DFT results

MgBe2H6 [I4/mcm, tetragonal] / r2SCAN / unit cell volume (Z = 4): 276.5 Å³ / volume per atom: 7.680 Å³
BaAu5 [P6/mmm] / PBE / volume of the conventional unit cell: 139.0 Å³ / number of atoms in the cell: 6 / volume per atom: 23.17 Å³
Rb2BeSiTe2Se2 [C2/c, monoclinic] / r2SCAN+rVV10 / conventional cell volume: 1972 Å³ / number of formula units Z: 8
ScTiN2 [I4_1/amd, tetragonal] / r2SCAN / unit cell volume (Z = 4): 165.1 Å³ / volume per atom: 10.32 Å³